r2SCAN meta-GGA gives KIrCdH₆ (F4̄3m) a magnetic moment per formula unit of 0.00 μB.
HSE06+D3 gives CaSnF₄ (P4/nmm) a magnetic moment per formula unit of 0.00 μB.